Simulation summary

Zr<sub>8</sub>C<sub>4</sub>N<sub>3</sub> [C2/m]
functional: r²SCAN
elastic constant C<sub>11</sub>: 429 GPa
elastic constant C<sub>12</sub>: 117 GPa
elastic constant C<sub>13</sub>: 119 GPa
elastic constant C<sub>22</sub>: 423 GPa
elastic constant C<sub>23</sub>: 120 GPa
elastic constant C<sub>33</sub>: 426 GPa

lautite (CuAsS) [Pnma]
functional: r²SCAN
S a-axis RMS displacement at 298 K: 0.091 angstrom
rms displacement of S along the b axis at 298 K: 0.099 angstrom
rms displacement of S along c at 298 K: 0.093 angstrom

La<sub>2</sub>PtAg [P2<sub>1</sub>/m]
functional: r²SCAN
optical reflectivity R at 450 nm: 39 %
optical reflectivity R at 550 nm: 45 %
optical reflectivity R at 633 nm: 53 %
optical reflectivity R at 650 nm: 54 %

Fe4O3F5 [Imm2]
functional: r2SCAN+U
convex hull distance ΔE<sub>hull</sub>: 37 meV per atom
mass density: 4.51 g/cm³

Cu<sub>3</sub>Zn<sub>2</sub>O<sub>5</sub> [P2]
functional: r²SCAN
total magnetic moment per atom: 0.03 Bohr magnetons per atom

La<sub>2</sub>Ni<sub>4</sub>ZnSb<sub>3</sub> [P-4m2]
functional: r²SCAN
computed SOC-corrected band gap: 0.00 eV

amorphous Ni54Ti27Hf19
functional: r²SCAN
remark: a learned potential made the glass; not converged
thermopower at room temperature: 3.8 uV/K

amorphous B<sub>26</sub>C<sub>25</sub>H<sub>18</sub>Si<sub>31</sub> (density 1.835 g/cm³)
functional: r2SCAN+rVV10
remark: a learned potential made the glass
modulus of elasticity in tension: 90.230 GPa
mean bond length: 1.916 angstrom
formation energy E<sub>f</sub>: 0.266 eV atom⁻¹
scalar pressure: -2.921 GPa

winstanleyite (TiTe<sub>3</sub>O<sub>8</sub>)
functional: HSE06+D3
formation energy: -1.56 eV atom⁻¹

NbCd2 [P6/mmm]
functional: HSE06
softest optical mode frequency at q = 0 (negative if unstable): 42.43 cm⁻¹

TeS<sub>2</sub> [C2], isolated sheet, thickness 1 layer
functional: HSE06+D3
electron effective mass: 0.57 m_0

Ti<sub>6</sub>Mn<sub>5</sub>Au [Immm]
functional: r²SCAN
Ti spin moment magnitude (with SOC): 0.93 μ_B
total spin moment (SOC included): 6.07 μB per formula unit

BaMg2Sb2 [P-3m1]
functional: HSE06 + spin-orbit coupling
intrinsic electrical conductivity in the a direction divided by the relaxation time at 600 K: 0.00014 ×10¹⁸ per Ω m s
intrinsic electrical conductivity in the a direction divided by the relaxation time at 900 K: 0.011 ×10¹⁸ per Ω m s
undoped electrical conductivity over relaxation time along the c axis at 600 K: 5.9e-05 ×10¹⁸ per Ω m s
undoped electrical conductivity over relaxation time along the c axis at 900 K: 0.0045 ×10¹⁸ per Ω m s

Fe2Pd [Fd-3m]
functional: r²SCAN
formation energy: -0.01 eV atom⁻¹

Sr<sub>2</sub>SCl<sub>2</sub> [R-3m], cell parameters taken from Sr<sub>2</sub>SBr<sub>2</sub>
functional: vdW-DF3-opt2
softest optical mode frequency at q = 0 (negative if unstable): 64.42 cm⁻¹

LiSr<sub>2</sub>Be(B<sub>2</sub>O<sub>5</sub>)(BO<sub>3</sub>) [P2<sub>1</sub>/c]
functional: r²SCAN
electron effective mass m<sub>e</sub>* at 5° to [101]: 0.52 m_0
electron effective mass along b: 0.57 m_0
electron effective mass m<sub>e</sub>* at 18° to [10−1]: 0.64 m_0

Ruddlesden-Popper Sr<sub>2</sub>FeO<sub>4</sub>
functional: HSE06
computed E<sub>g</sub> (one spin channel): 2.36 eV

AgCd<sub>2</sub>GaS<sub>4</sub>(010) (Pmn2<sub>1</sub>)/Ge(111) (Fd-3m) heterostructure
functional: r2SCAN+rVV10 with HSE06 band edges
valence band step from Ge to AgCd<sub>2</sub>GaS<sub>4</sub>: -1.73 eV
conduction band step from Ge to AgCd<sub>2</sub>GaS<sub>4</sub>: -0.176 eV

Ba2CuPdGe6 [Amm2]
functional: r²SCAN
remark: without LO-TO splitting
top zone-centre optical mode: 206 cm⁻¹

KNa<sub>4</sub>BiO<sub>5</sub> [C2/m]
functional: r²SCAN
modulus of the bismuth nuclear quadrupole coupling e²Qq/h: 466 MHz
maximum bismuth nuclear quadrupole resonance (NQR) frequency: 77.5 MHz

C<sub>16</sub>H<sub>4</sub>N<sub>2</sub>S<sub>2</sub>F<sub>6</sub> [P-1]
functional: r2SCAN+rVV10
electric field gradient (EFG) V<sub>zz</sub> at nitrogen nuclei: -8.05 ×10²¹ V/m²
(V<sub>xx</sub> − V<sub>yy</sub>)/V<sub>zz</sub> at the N site: 0.12
modulus of the nitrogen nuclear quadrupole coupling e²Qq/h: 3.98 MHz
maximum nitrogen nuclear quadrupole resonance (NQR) frequency: 3.10 MHz
electric field gradient (EFG) V<sub>zz</sub> at sulfur nuclei: 16.4 ×10²¹ V/m²
(V<sub>xx</sub> − V<sub>yy</sub>)/V<sub>zz</sub> at the S site: 0.72

ZnBeS<sub>2</sub> [Pmc2<sub>1</sub>]
functional: r²SCAN
elastic constant C<sub>44</sub>: 42.0 GPa
elastic constant C<sub>55</sub>: 40.7 GPa
elastic constant C<sub>66</sub>: 45.9 GPa

In<sub>2</sub>Ga<sub>5</sub>Sb<sub>7</sub> [R3m]
functional: r²SCAN
elastic tensor component C<sub>44</sub>: 26.07 GPa
Poisson's ratio ν<sub>H</sub> in the Hill approximation: 0.254
empirically estimated Vickers hardness: 4.368 GPa
longitudinal sound speed in the polycrystalline material: 3.979 km s⁻¹
aggregate shear-wave velocity V<sub>S</sub>: 2.286 km s⁻¹
Debye temperature from elastic constants: 241.5 K

ScPdSn [P-62m]
functional: r²SCAN
computed SOC-corrected band gap: 0.00 eV